YTi2O5 [Pmn21] / r2SCAN+DMFT at 600 K with no U on the anions / DMFT absorption onset (α = 5 μm⁻¹) in the insulating state 5.2 eV / DMFT solar absorptance of a 200 nm film 31.9 % / optical absorption coefficient α at λ = 633 nm (DMFT) 3.7 per μm / R(633 nm) from DMFT 12 % / paramagnetic band gap in the DMFT optical calculation 1.2 eV